DFT results

r2SCAN predicts that KNa₂Au₃AsP in P1 (remark: doubtful: it includes the strain energy of another functional's geometry) has a configurational energy (R3m ordering taken as zero) of 0.621 meV atom⁻¹.
r2SCAN predicts that LaCoPdAs2 in P4/nmm has a L* value of 69, an a* of 2, a CIELAB yellow-blue coordinate b* of -1 and a C*ab of 2.
HSE06 predicts that C on B's site next to C on B's site in h-BN in P63/mmc has a pair binding energy (C_B⁺ + C_B⁺ → (C_B–C_B)²⁺, positive if bound) of -1.48 eV, a pair binding energy (C_B⁰ + C_B⁺ → (C_B–C_B)⁺, positive if bound) of 0.07 eV, a pair binding energy (C_B⁰ + C_B⁰ → (C_B–C_B)⁰, positive if bound) of -0.09 eV and a pair binding energy (C_B⁻ + C_B⁰ → (C_B–C_B)⁻, positive if bound) of 0.05 eV.
r2SCAN+D3(BJ)-ATM predicts that the (100) surface plane of Hg₂ZnSTe₂ in I-4m2 (10.9 Å film) has a CBM depth below vacuum of 4.36 eV.
r2SCAN shifted to the HSE06 gap predicts that K₃Hg₂ZnF₉ in P-3m1 has a long-wavelength refractive index of 1.56, an ε_inf of 2.42, a refractive index at 589 nm of 1.58, a long-wavelength Δn of 0.000, a birefringence at 589 nm of 0.000 and a constringence of 37.
r2SCAN predicts that YPt₆Zn in P4/mmm (remark: metallic, and in good metals electrons carry most of the heat) has a B/G of 2.89, a longitudinal sound velocity of 4.19 km/s, a sound velocity vT (shear mode) of 2.04 km/s, an average speed of sound of 2.29 km/s, a T_Debye of 271 K and a lower limit of lattice thermal conductivity of 0.72 W/m·K.
r2SCAN gives the (112) surface plane of MoMn₄OsZn₂C in Pmmm a surface energy γ of 2.04 J m-2.
HSE06 gives the (001) surface of Ba2ZnF6 in Cmce (ending in half a plane of F over F, from the bulk band edges) a valence band maximum below the vacuum level of 8.61 eV.
SevenNet-0 (machine-learned potential) gives a neutral F interstitial in Na3GaF6 in R-3 (30-atom cell, from the pure elements) an E_f of 0.13 eV.
r2SCAN+U+rVV10 gives V3O7 in Pmmn (at 600 K) a lattice thermal conductivity κL of 3.9 W/m·K, an isotopically pure lattice thermal conductivity of 3.9 W/m·K, a phonon thermal conductivity κph in grains of size 100 nm of 3.3 W/m·K, a phonon thermal diffusivity of 1.3 mm²/s, a CV per unit volume of 3.08 MJ/(m³ K) and a heat-capacity-weighted anharmonic phonon linewidth as a percentage of frequency of 3.9.
r2SCAN+rVV10 predicts that Fd-3m ScNi2(100) on Cmcm InBr(010) has a shortest film–substrate distance of 2.46 Å and an interfacial dipole energy of -0.426 eV.
LDA predicts that HgInPTe in R3m has an average DOS within approximately ±0.2 eV of the Fermi level of 0.051 states/eV per atom.